First-principles data

## BaIrSnGe (space group P4/nmm)
DFT (r2SCAN) results
Ba 5d contribution to N(E_F) in states per eV per Ba atom: 0.31
Ir 5d contribution to N(E_F) in states per eV per Ir atom: 0.17
Sn 5s contribution to N(E_F) in states per eV per Sn atom: 0.055
Sn 5p contribution to N(E_F) in states per eV per Sn atom: 0.68
Ge 4s contribution to N(E_F) in states per eV per Ge atom: 0.007
Ge 4p contribution to N(E_F) in states per eV per Ge atom: 0.19

## Ti5Co4Zn (space group P4/mmm)
DFT (r2SCAN) results
Ti 3d contribution to N(E_F) in states per eV per Ti atom: 0.87
Co 3d contribution to N(E_F) in states per eV per Co atom: 0.23
Zn 3d contribution to N(E_F) in states per eV per Zn atom: 0.014

## YPd3Sb2 (space group C2/m)
DFT (r2SCAN) results
Y 4d contribution to N(E_F) in states per eV per Y atom: 0.47
Pd 4d contribution to N(E_F) in states per eV per Pd atom: 0.25
Sb 5s contribution to N(E_F) in states per eV per Sb atom: 0.024
Sb 5p contribution to N(E_F) in states per eV per Sb atom: 0.35

## Sc2Ti3Co2 (space group C2/m)
DFT (r2SCAN) results
Sc 3d contribution to N(E_F) in states per eV per Sc atom: 0.83
Ti 3d contribution to N(E_F) in states per eV per Ti atom: 0.86
Co 3d contribution to N(E_F) in states per eV per Co atom: 0.39

## Y4CoNi3 (space group Pmm2)
DFT (r2SCAN) results
Y 4d contribution to N(E_F) in states per eV per Y atom: 0.71
Co 3d contribution to N(E_F) in states per eV per Co atom: 0.54
Ni 3d contribution to N(E_F) in states per eV per Ni atom: 0.37

## Ti3WC4 (space group I4/mmm)
DFT (r2SCAN) results
Ti 3d contribution to N(E_F) in states per eV per Ti atom: 0.33
W 5d contribution to N(E_F) in states per eV per W atom: 0.52
C 2p contribution to N(E_F) in states per eV per C atom: 0.14

## LaCu3O4 (space group Pm-3n)
r²SCAN+U results
La 5d contribution to N(E_F) in states per eV per La atom: 0.010
La 4f contribution to N(E_F) in states per eV per La atom: 0.012
Cu 3d contribution to N(E_F) in states per eV per Cu atom: 0.37
O 2p contribution to N(E_F) in states per eV per O atom: 0.13

## WFe6Al5 (space group Cmmm)
DFT (r2SCAN) results
W 5d contribution to N(E_F) in states per eV per W atom: 0.20
Fe 3d contribution to N(E_F) in states per eV per Fe atom: 0.85
Al 3p contribution to N(E_F) in states per eV per Al atom: 0.093

## Sc2GeAs (space group Cmcm)
DFT (r2SCAN) results
Sc 3d contribution to N(E_F) in states per eV per Sc atom: 0.46
Ge 4s contribution to N(E_F) in states per eV per Ge atom: 0.004
Ge 4p contribution to N(E_F) in states per eV per Ge atom: 0.26
As 4s contribution to N(E_F) in states per eV per As atom: 0.001
As 4p contribution to N(E_F) in states per eV per As atom: 0.052

## ordered Zr0.5Ti0.5 (space group Pmma)
DFT (r2SCAN) results
Zr 4d contribution to N(E_F) in states per eV per Zr atom: 0.62
Ti 3d contribution to N(E_F) in states per eV per Ti atom: 1.02

## La6GeAs5 (space group C2/m)
r²SCAN+rVV10 results
La 5d contribution to N(E_F) in states per eV per La atom: 0.33
La 4f contribution to N(E_F) in states per eV per La atom: 0.10
Ge 4s contribution to N(E_F) in states per eV per Ge atom: 0.002
Ge 4p contribution to N(E_F) in states per eV per Ge atom: 2.49
As 4s contribution to N(E_F) in states per eV per As atom: 0.003
As 4p contribution to N(E_F) in states per eV per As atom: 0.38